Simulation summary

Calculations on a random solid solution of Ca0.65Ba0.35MoO4 [I4_1/a] with r2SCAN meta-GGA yield an average Ba–O bond length of 2.70 Å and an average Ca–O bond length of 2.51 Å. Calculations on HfNb12O29 [I-4m2] with r2SCAN meta-GGA yield a formation energy per atom of -2.8 eV/atom. Calculations on CaIn2SnTe4 [P2/m] with r2SCAN+rVV10 yield a 46 component of the elastic stiffness tensor in Voigt notation of 9.6 GPa. Calculations on HfAg3 [Pm-3m] with SevenNet-0 (machine-learned potential) yield a shear modulus (VRH average) of 27.91 GPa, a VRH Young's modulus of 76.77 GPa, a second-order elastic constant C11 of 124.8 GPa, a second-order elastic constant C12 of 91.64 GPa, a second-order elastic constant C44 of 39.53 GPa and a Poisson's ratio from the Hill-averaged bulk and shear moduli of 0.375. Calculations on Ce2US6 [Immm] with r2SCAN meta-GGA yield a m_h* along b of 12 m_0, an effective hole mass along the crystallographic c axis of 17 m_0 and a m_h* along a of 17 m_0. With r2SCAN meta-GGA, we obtain for Ni4AuZn5 [P4/mmm] an absorption cross section per particle volume (C_abs/V) for a small sphere immersed in water, 400 to 700 nm of 23 μm²/μm³ and an absorption cross section per particle volume (C_abs/V) for a small sphere immersed in water, 700 to 1350 nm of 4.9 μm²/μm³. With vdW-DF-cx, we obtain for the ZrNi2Si2 (100) surface [I4/mmm] (9.3 Å thick film) a density of states within about 0.2 eV of the Fermi energy of 0.715 states/eV per atom. Calculations on V2S5 [Pmmn] with B3PW91 yield a strong-absorption onset (α = 10 μm⁻¹) of 1.934 eV, a power reflection coefficient at 589 nm of 40.03 %, an index of refraction n for 589 nm light of 4.045, a k at 589 nm of 1.236, an index of refraction n for 193 nm light of 1.288 and a k at 193 nm of 1.783. Calculations on Rh5NiAl6 [Cmmm] with HSE06 hybrid DFT yield a theoretical bandgap of 0.0 eV. With DFT (PBEsol), we obtain for Cu3Ag [Pmm2] a frequency of the lowest Γ-point optical mode (negative values denote imaginary frequencies) of 94.57 1/cm. Calculations on NbV2Sb [Ama2] with DFT (PBEsol) (remark: without LO-TO splitting) yield an ω_max(Γ) of 275 1/cm. Calculations on La2MnO5 [P21/c] with r2SCAN+U yield an E above hull of 0.0 meV/atom and a crystallographic density D_x of 6.82 g/cm3. Calculations on NbAs [I41md] with r2SCAN meta-GGA yield a one-dimensional rms displacement of Nb atoms at 298 K of 0.055 Å and a one-dimensional rms displacement of As atoms at 298 K of 0.059 Å. Calculations on PbSWO6 [P3] with SevenNet-0 (machine-learned potential) yield an average volume per atom of 16 A^3/atom. With RPBE, we obtain for the C38-type MnAlGe (001) surface a RPBE adsorption energy of C of 3.11 eV. With RPA@r2SCAN, we obtain for Ti4RuAlC2 [P-6m2] a formation energy per atom of -0.6 eV/atom. With r2SCAN meta-GGA, we obtain for Fe4RhPd [F-43m] an unscreened free-carrier plasma energy ħω_p of 4.91 eV, an energy of the lowest-lying plasmon of 9.05 eV, a solar absorptance α_s (opaque) of 40 %, a daylight transmission at 10 nm thickness of 18 % and a mean imaginary part of the interband dielectric function from 800 to 2500 nm of 30. Calculations on Cu5GaAl2 [I4/mmm] with r2SCAN meta-GGA yield an unscreened free-carrier plasma energy ħω_p of 7.36 eV, a minimum unscreened ħω_p over polarizations of 7.08 eV, an energy of the lowest-lying plasmon of 15.42 eV, a localized surface plasmon resonance quality factor −ε_1/ε_2 at 633 nm of 0.35, a solar absorptance α_s (opaque) of 30 % and a daylight transmission at 10 nm thickness of 21 %. With r2SCAN meta-GGA, we obtain for TiVP [Pnma] a product of resistivity and electron mean free path along the least favourable axis of 25.3 ×10⁻¹⁶ Ω m². Calculations on a 2D sheet of TiSn4Se10 [C2/m] (thickness of 2 layers) with HSE06+D3 yield a cleavage energy of 0.2 J m⁻². With r2SCAN meta-GGA, we obtain for Ta2V3Ni [R-3m] a density of states within about 0.2 eV of the Fermi energy of 1.088 states/eV per atom. Calculations on the Na2MnP2O7 (01-1) surface [P-1] (top layer NaO, then O) with r2SCAN+U yield a specific surface energy of 0.4 J m⁻². With r2SCAN+SOC, we obtain for electrons as charge carriers in Sr4Mg3F14 [P-62m] a 300 K Seebeck coefficient when doped to 1e+18 carriers per cubic centimeter of -414 μV/K, a 300 K Seebeck coefficient when doped to 1e+19 carriers per cubic centimeter of -223 μV/K and a 300 K Seebeck coefficient when doped to 1e+20 carriers per cubic centimeter of -74 μV/K. With DFT (PBEsol), we obtain for CaLa2PtN [P4/mmm] an average volume per atom of 23 A^3/atom.